First-principles data

Calculations on RaSbO₂Cl (space group No. 63) with r2SCAN yield an average Ra Bader charge of 1.66 e, an average Sb Bader charge of 1.86 e, an average O Bader charge of -1.34 e and an average Cl Bader charge of -0.84 e.
Calculations on ScMgNi₂ (space group No. 123) with r2SCAN yield an average Sc Bader charge of 1.47 e, an average Mg Bader charge of 1.55 e and an average Ni Bader charge of -1.51 e.
With r2SCAN, we obtain for Mg₂CrB₆ (space group No. 55) an average Mg Bader charge of 1.69 e, an average Cr Bader charge of 0.96 e and an average B Bader charge of -0.73 e.
With r2SCAN, we obtain for Ca₂Ag₅Zn₅ (space group No. 47) an average Ca Bader charge of 1.42 e, an average Ag Bader charge of -0.52 e and an average Zn Bader charge of -0.05 e.